compound; space group; theory; unit cell volume (Z = 2) [Å³]
La2Sc3Ni5; Pmm2; r²SCAN; 367.0